{"compound": "Y3Ir2Sn3", "space_group": "Cmcm, No. 63", "method": "r²SCAN", "unscreened plasma energy of the conduction electrons [eV]": 2.98, "smallest principal value of unscreened ħω_p [eV]": 2.32, "energy of the lowest plasmon mode [eV]": 15.01, "percentage of solar radiation absorbed by an opaque slab [%]": 50, "visible light transmittance of a 10 nm film [%]": 32, "bandwidth of hyperbolic dispersion [eV]": 0.00}
{"compound": "MgGa8Al2", "space_group": "P-1, No. 2", "method": "r²SCAN", "unscreened plasma energy of the conduction electrons [eV]": 8.52, "smallest principal value of unscreened ħω_p [eV]": 7.96, "energy of the lowest plasmon mode [eV]": 14.00, "−ε′/ε″ (633 nm)": 2.1, "percentage of solar radiation absorbed by an opaque slab [%]": 9, "visible light transmittance of a 10 nm film [%]": 8}
{"compound": "MgAg3Au2", "space_group": "Cmmm, No. 65", "method": "r²SCAN", "unscreened plasma energy of the conduction electrons [eV]": 7.70, "smallest principal value of unscreened ħω_p [eV]": 7.47, "−ε′/ε″ (633 nm)": 3.3, "percentage of solar radiation absorbed by an opaque slab [%]": 15, "visible light transmittance of a 10 nm film [%]": 46, "bandwidth of hyperbolic dispersion [eV]": 0.00}
{"compound": "Sr3Pt2Sb3", "space_group": "Cmcm, No. 63", "method": "r2SCAN+rVV10", "unscreened plasma energy of the conduction electrons [eV]": 2.74, "smallest principal value of unscreened ħω_p [eV]": 2.21, "energy of the lowest plasmon mode [eV]": 12.83, "percentage of solar radiation absorbed by an opaque slab [%]": 57, "visible light transmittance of a 10 nm film [%]": 36, "bandwidth of hyperbolic dispersion [eV]": 0.00}
{"compound": "Mg2Ni3P", "space_group": "R-3m, No. 166", "method": "r²SCAN", "unscreened plasma energy of the conduction electrons [eV]": 4.97, "smallest principal value of unscreened ħω_p [eV]": 3.63, "energy of the lowest plasmon mode [eV]": 18.46, "−ε′/ε″ (633 nm)": 0.39, "percentage of solar radiation absorbed by an opaque slab [%]": 39, "visible light transmittance of a 10 nm film [%]": 30}
{"compound": "Ba2PdPt3Bi4", "space_group": "P-4m2, No. 115", "method": "r2SCAN+rVV10", "unscreened plasma energy of the conduction electrons [eV]": 3.77, "smallest principal value of unscreened ħω_p [eV]": 2.09, "energy of the lowest plasmon mode [eV]": 11.00, "−ε′/ε″ (633 nm)": 0.17, "percentage of solar radiation absorbed by an opaque slab [%]": 45, "visible light transmittance of a 10 nm film [%]": 40}
{"compound": "Sc4CoRh3", "space_group": "P4/mmm", "method": "r²SCAN", "unscreened plasma energy of the conduction electrons [eV]": 3.81, "smallest principal value of unscreened ħω_p [eV]": 3.66, "energy of the lowest plasmon mode [eV]": 11.47, "−ε′/ε″ (633 nm)": 0.30, "percentage of solar radiation absorbed by an opaque slab [%]": 43, "visible light transmittance of a 10 nm film [%]": 40}
{"compound": "HfCoSi", "space_group": "Cmcm, No. 63", "method": "r²SCAN", "unscreened plasma energy of the conduction electrons [eV]": 4.14, "smallest principal value of unscreened ħω_p [eV]": 2.62, "energy of the lowest plasmon mode [eV]": 19.75, "−ε′/ε″ (633 nm)": 0.01, "percentage of solar radiation absorbed by an opaque slab [%]": 46, "visible light transmittance of a 10 nm film [%]": 30}
{"compound": "YPd8Au2", "space_group": "C2/m, No. 12", "method": "r²SCAN", "unscreened plasma energy of the conduction electrons [eV]": 3.83, "smallest principal value of unscreened ħω_p [eV]": 3.41, "−ε′/ε″ (633 nm)": 0.28, "percentage of solar radiation absorbed by an opaque slab [%]": 37, "visible light transmittance of a 10 nm film [%]": 22, "bandwidth of hyperbolic dispersion [eV]": 0.00}
{"compound": "Ba5GeSi2", "space_group": "I4/mcm", "method": "r²SCAN", "unscreened plasma energy of the conduction electrons [eV]": 1.45, "smallest principal value of unscreened ħω_p [eV]": 0.81, "energy of the lowest plasmon mode [eV]": 9.41, "percentage of solar radiation absorbed by an opaque slab [%]": 57, "visible light transmittance of a 10 nm film [%]": 33, "bandwidth of hyperbolic dispersion [eV]": 0.00}
{"compound": "ZrCo4Au", "space_group": "F-43m, No. 216", "method": "r²SCAN", "unscreened plasma energy of the conduction electrons [eV]": 3.73, "−ε′/ε″ (633 nm)": 0.09, "percentage of solar radiation absorbed by an opaque slab [%]": 38, "visible light transmittance of a 10 nm film [%]": 22, "absorptive part ε_2 of the interband dielectric function averaged from 800 to 2500 nm": 50}
{"compound": "BaPt2In", "space_group": "R-3m, No. 166", "method": "r²SCAN", "unscreened plasma energy of the conduction electrons [eV]": 4.77, "smallest principal value of unscreened ħω_p [eV]": 2.05, "energy of the lowest plasmon mode [eV]": 9.77, "−ε′/ε″ (633 nm)": 0.44, "percentage of solar radiation absorbed by an opaque slab [%]": 42}
{"compound": "Y6NiAl2", "space_group": "P-62m", "method": "r²SCAN", "unscreened plasma energy of the conduction electrons [eV]": 2.60, "smallest principal value of unscreened ħω_p [eV]": 1.50, "energy of the lowest plasmon mode [eV]": 12.97, "percentage of solar radiation absorbed by an opaque slab [%]": 48, "visible light transmittance of a 10 nm film [%]": 30, "bandwidth of hyperbolic dispersion [eV]": 0.00}
{"compound": "Ag3Ga7", "space_group": "C2/m, No. 12", "method": "r²SCAN", "unscreened plasma energy of the conduction electrons [eV]": 7.52, "smallest principal value of unscreened ħω_p [eV]": 6.81, "energy of the lowest plasmon mode [eV]": 12.52, "−ε′/ε″ (633 nm)": 1.3, "percentage of solar radiation absorbed by an opaque slab [%]": 16, "visible light transmittance of a 10 nm film [%]": 12}
{"compound": "Ti2PtN", "space_group": "R-3m, No. 166", "method": "r²SCAN", "unscreened plasma energy of the conduction electrons [eV]": 4.43, "smallest principal value of unscreened ħω_p [eV]": 2.31, "energy of the lowest plasmon mode [eV]": 11.42, "−ε′/ε″ (633 nm)": 0.34, "percentage of solar radiation absorbed by an opaque slab [%]": 39, "visible light transmittance of a 10 nm film [%]": 31}
{"compound": "TaVMo6", "space_group": "Cmmm", "method": "r²SCAN", "unscreened plasma energy of the conduction electrons [eV]": 7.05, "smallest principal value of unscreened ħω_p [eV]": 6.82, "energy of the lowest plasmon mode [eV]": 11.09, "−ε′/ε″ (633 nm)": 0.10, "percentage of solar radiation absorbed by an opaque slab [%]": 34, "visible light transmittance of a 10 nm film [%]": 15}
{"compound": "BaMg4Ag2Au", "space_group": "R-3m, No. 166", "method": "r²SCAN", "unscreened plasma energy of the conduction electrons [eV]": 4.52, "smallest principal value of unscreened ħω_p [eV]": 2.62, "energy of the lowest plasmon mode [eV]": 8.22, "−ε′/ε″ (633 nm)": 0.86, "percentage of solar radiation absorbed by an opaque slab [%]": 27, "visible light transmittance of a 10 nm film [%]": 28}
{"compound": "SrNiRhAs2", "space_group": "P4/nmm, No. 129", "method": "r²SCAN", "unscreened plasma energy of the conduction electrons [eV]": 3.64, "smallest principal value of unscreened ħω_p [eV]": 2.57, "energy of the lowest plasmon mode [eV]": 15.63, "−ε′/ε″ (633 nm)": 0.28, "percentage of solar radiation absorbed by an opaque slab [%]": 45, "visible light transmittance of a 10 nm film [%]": 37}
{"compound": "BaCuSn4", "space_group": "Cmcm, No. 63", "method": "r²SCAN", "unscreened plasma energy of the conduction electrons [eV]": 4.71, "smallest principal value of unscreened ħω_p [eV]": 4.51, "energy of the lowest plasmon mode [eV]": 12.07, "−ε′/ε″ (633 nm)": 0.75, "percentage of solar radiation absorbed by an opaque slab [%]": 27, "visible light transmittance of a 10 nm film [%]": 22}
{"compound": "SrIn2Bi", "space_group": "P4/mmm, No. 123", "method": "r2SCAN+rVV10", "unscreened plasma energy of the conduction electrons [eV]": 5.95, "smallest principal value of unscreened ħω_p [eV]": 5.79, "energy of the lowest plasmon mode [eV]": 11.35, "−ε′/ε″ (633 nm)": 1.0, "percentage of solar radiation absorbed by an opaque slab [%]": 24, "visible light transmittance of a 10 nm film [%]": 25}
{"compound": "La3Ir2Cu2Ge4", "space_group": "Immm, No. 71", "method": "r²SCAN", "unscreened plasma energy of the conduction electrons [eV]": 3.19, "smallest principal value of unscreened ħω_p [eV]": 2.99, "energy of the lowest plasmon mode [eV]": 14.48, "percentage of solar radiation absorbed by an opaque slab [%]": 51, "visible light transmittance of a 10 nm film [%]": 29, "bandwidth of hyperbolic dispersion [eV]": 0.00}
{"compound": "SrIrSn5", "space_group": "P4/mmm, No. 123", "method": "r²SCAN", "unscreened plasma energy of the conduction electrons [eV]": 4.01, "smallest principal value of unscreened ħω_p [eV]": 3.87, "energy of the lowest plasmon mode [eV]": 13.81, "−ε′/ε″ (633 nm)": 0.09, "percentage of solar radiation absorbed by an opaque slab [%]": 38, "visible light transmittance of a 10 nm film [%]": 18}
{"compound": "La2Rh2AuSi3", "space_group": "Amm2, No. 38", "method": "r²SCAN", "unscreened plasma energy of the conduction electrons [eV]": 3.25, "smallest principal value of unscreened ħω_p [eV]": 2.81, "energy of the lowest plasmon mode [eV]": 14.75, "percentage of solar radiation absorbed by an opaque slab [%]": 49, "visible light transmittance of a 10 nm film [%]": 33, "bandwidth of hyperbolic dispersion [eV]": 0.00}
{"compound": "FeRuRhGa", "space_group": "F-43m", "method": "r²SCAN", "unscreened plasma energy of the conduction electrons [eV]": 4.65, "energy of the lowest plasmon mode [eV]": 19.49, "percentage of solar radiation absorbed by an opaque slab [%]": 44, "visible light transmittance of a 10 nm film [%]": 14, "absorptive part ε_2 of the interband dielectric function averaged from 800 to 2500 nm": 17}
{"compound": "shandite-type Rh3In2S2", "method": "r²SCAN", "unscreened plasma energy of the conduction electrons [eV]": 3.05, "energy of the lowest plasmon mode [eV]": 14.35, "−ε′/ε″ (633 nm)": 0.05, "percentage of solar radiation absorbed by an opaque slab [%]": 52, "visible light transmittance of a 10 nm film [%]": 33, "bandwidth of hyperbolic dispersion [eV]": 0.00}
{"compound": "La4CoInTe", "space_group": "Cmcm, No. 63", "method": "r²SCAN", "unscreened plasma energy of the conduction electrons [eV]": 2.28, "smallest principal value of unscreened ħω_p [eV]": 1.86, "energy of the lowest plasmon mode [eV]": 10.77, "−ε′/ε″ (633 nm)": 0.02, "percentage of solar radiation absorbed by an opaque slab [%]": 49, "visible light transmittance of a 10 nm film [%]": 36}
{"compound": "SrTiRhP2", "space_group": "I-4m2, No. 119", "method": "r²SCAN", "unscreened plasma energy of the conduction electrons [eV]": 2.91, "smallest principal value of unscreened ħω_p [eV]": 1.53, "energy of the lowest plasmon mode [eV]": 16.38, "percentage of solar radiation absorbed by an opaque slab [%]": 57, "visible light transmittance of a 10 nm film [%]": 34, "bandwidth of hyperbolic dispersion [eV]": 0.00}